Computed values

Al3InAsSb3 in P1, Se substitutional on As, 1 in 4 by PBEsol (remark: doubtful) => substitutional energy 0.20 eV